Calculated properties

Task: estimate the r²SCAN+rVV10 result for a PtSeS/MoTeS heterobilayer.
Answer: interlayer binding energy 16.25 meV Å⁻², interlayer distance 3.29 angstrom and interface dipole Δ -0.022 eV

Task: estimate the r²SCAN+rVV10 result for HfSe2 on SnS.
Answer: interlayer binding energy 17.01 meV Å⁻², interlayer distance 3.34 angstrom and interface dipole Δ 0.189 eV

Task: estimate the r²SCAN+rVV10 result for a Bi2Te3/Sb2Te3 heterobilayer (remark: unreliable, as it has next to no gap).
Answer: interlayer binding energy 14.79 meV Å⁻² and interlayer distance 3.557 angstrom

Q: What does r²SCAN+rVV10 give for a Sb2Te2Se/Bi2Te2Se heterobilayer?
A: The interlayer binding energy is 14.8 meV Å⁻², the interlayer distance is 3.59 angstrom and the interface dipole Δ is -0.00324 eV.

Q: What does r²SCAN+rVV10 give for PtSSe on PbFI?
A: The interlayer binding energy is 11.69 meV Å⁻², the interlayer distance is 3.631 angstrom and the interface dipole Δ is 0.125 eV.

Task: estimate the r²SCAN+rVV10 result for MgAl2Se4 on HfNI.
Answer: interlayer binding energy 13.29 meV Å⁻², interlayer distance 3.716 angstrom and interface dipole Δ -0.005 eV

Task: estimate the r²SCAN+rVV10 result for an arsenene/Sb2Te2Se heterobilayer.
Answer: interlayer binding energy 14.10 meV Å⁻², interlayer distance 3.566 angstrom and interface dipole Δ 0.057 eV